First-principles data

Mn-Fe-Co compound MnFeCo2 (space group P4mm) by MEAM (force field) → unit-cell volume (4 atoms) 46.01 Å³, volume per atom 11.50 Å³
K-Mg compound KMg7 (space group P-6m2) by LDA → unit-cell volume (Z = 1) 199.3 Å³, volume per atom 24.91 Å³
LiLa2FeO6 (lithium lanthanum iron oxide) (space group I4/m) by GGA-PBE → unit-cell volume (Z = 2) 228.8 Å³
SrAgSi (strontium silver silicide) (space group I-4m2) by rev-vdW-DF2 → unit-cell volume 301.3 Å³, number of formula units Z 4
CsIO3 (space group R3m) by PET-OMat-S (machine-learned potential) → unit-cell volume (hexagonal axes) 329.2 Å³, number of formula units Z 3
Y-Pt-Hg compound YPtHg (space group Pnma) by r²SCAN → unit-cell volume (12 atoms) 258.8 Å³
Ba2W2N5 (space group C2/m) by r²SCAN → unit-cell volume 303.7 Å³, number of atoms in the cell 18
CuGa5Te8 (copper gallium telluride) (space group P-42m) by PET-OMat-S (machine-learned potential) → unit-cell volume (Z = 1) 437.9 Å³, volume per atom 31.28 Å³
Ta-Rh compound TaRh2 (space group Cmcm) by GGA-PBEsol → unit-cell volume 177.2 Å³, number of formula units Z 4, volume per atom 14.76 Å³
Sc-Pd-Ag compound Sc2PdAg (space group P4/mmm) by r²SCAN → unit-cell volume 75.59 Å³, number of atoms in the cell 4
CsRbSe (space group Pnma) by r2SCAN+rVV10 → unit-cell volume 481.0 Å³, number of atoms in the cell 12
NbN (space group Fm-3m) by LDA → unit-cell volume 82.70 Å³, number of atoms in the cell 8
Ba3ScInN4 (space group Pmm2) by r²SCAN → unit-cell volume (36 atoms) 844.6 Å³
Ta-W-Ru compound Ta5W4Ru (space group P4/mmm) by r²SCAN → unit-cell volume (Z = 1) 165.8 Å³
GaAl2N3 (gallium aluminum nitride) (space group Imm2) by r2SCAN+SOC → unit-cell volume 128.8 Å³, number of atoms in the cell 12, volume per atom 10.73 Å³
MnFeO2 (manganese iron oxide) (space group P4/mmm) by rVV10 → unit-cell volume 46.61 Å³, number of formula units Z 1
HfZr2N2 (hafnium zirconium nitride) (space group Immm) by HSE → unit-cell volume 143.0 Å³, number of atoms in the cell 10, volume per atom 14.30 Å³
Tm6RuO12 (space group R-3) by r²SCAN → unit-cell volume (hexagonal axes) 726.8 Å³, number of formula units Z 3, volume per atom 12.75 Å³
GeSnO4 (space group Cmmm) by SevenNet-l3i5 (machine-learned potential) → unit-cell volume 133.8 Å³, number of formula units Z 2, volume per atom 11.15 Å³
ZrS3 (zirconium sulfide) (space group P21/m) by OFR2 → unit-cell volume 166.8 Å³, number of atoms in the cell 8, volume per atom 20.85 Å³
Ag2GeS2Se (space group Cmc21) by HSE → unit-cell volume 572.6 Å³, number of atoms in the cell 24
SrFe2C2 (space group I4/mmm) by r²SCAN → unit-cell volume (10 atoms) 129.8 Å³, volume per atom 12.98 Å³
4H-SnS2 (space group P63mc) by PET-OMat-S+D3(BJ) (machine-learned potential) → unit-cell volume (Z = 2) 136.0 Å³, volume per atom 22.67 Å³
CsAsH2 (space group Pmmn) by r2SCAN+rVV10 → unit-cell volume (Z = 2) 217.5 Å³